With r²SCAN, we obtain for polonium dioxide (Fm3̄m, no. 225) a unit cell volume (12 atoms) of 162.1 Å³ and a volume per atom of 13.51 Å³.

Calculations on MgBe₂V₂O₈ (P3̄, no. 147) with r²SCAN yield a unit cell volume of 143.7 Å³, a number of formula units Z of 1 and a volume per atom of 11.05 Å³.

Calculations on SnMoSe₄ (I4̄, no. 82) with MS2 yield a volume of the conventional unit cell (12 atoms) of 373.9 Å³ and a volume per atom of 31.16 Å³.

With r²SCAN+D3(BJ), we obtain for alpha-rubidium azide (I4/mcm, no. 140) a unit cell volume (16 atoms) of 291.2 Å³.

With r²SCAN+rVV10, we obtain for Ag₂CuSn₂ (I4mm, no. 107) a volume of the unit cell (10 atoms) of 194.6 Å³.

With GGA-PBEsol, we obtain for Ti (P6/mmm) a unit cell volume of 49.33 Å³ and a number of atoms in the cell of 3.

With GGA-PBEsol, we obtain for Ge₃Si₅ (Amm2, no. 38) a conventional cell volume (16 atoms) of 334.9 Å³.

Calculations on HgAl₂ (Fm3̄m, no. 225) with r²SCAN yield a unit cell volume (Z = 4) of 244.0 Å³ and a volume per atom of 20.34 Å³.

With r²SCAN, we obtain for Ta₄CoAs (I422, no. 97) a unit-cell volume of 191.4 Å³, a number of formula units Z of 2 and a volume per atom of 15.95 Å³.

Calculations on AgIn₂Ga (Cm, no. 8) with PET-OMAD-S (machine-learned potential) yield a unit cell volume of 168.8 Å³, a number of atoms in the cell of 8 and a volume per atom of 21.10 Å³.

With GGA-PBE, we obtain for TiMoCu2 (Pmn21) a unit cell volume (Z = 2) of 112.2 Å³.

With HSE, we obtain for NbCr₃C₂N₂ (C2/m, no. 12) a volume of the unit cell of 139.8 Å³ and a number of formula units Z of 2.

Calculations on LaYbSe2S (Cmc21) with GGA-PBEsol yield a conventional cell volume (Z = 4) of 498.5 Å³ and a volume per atom of 24.93 Å³.

Calculations on LaScAl₂O₆ (Imm2, no. 44) with MACE-MPA-0+D3(BJ) (machine-learned potential) yield a unit cell volume (Z = 2) of 206.4 Å³.

Calculations on PbGa₂O₄ (Fd3̄m, no. 227) with HSE yield a unit cell volume of 712.5 Å³, a number of formula units Z of 8 and a volume per atom of 12.72 Å³.

With r²SCAN, we obtain for Ni₄Bi₂Sb₂As₃P (P1, no. 1) a cell volume of 220.5 Å³ and a number of formula units Z of 1.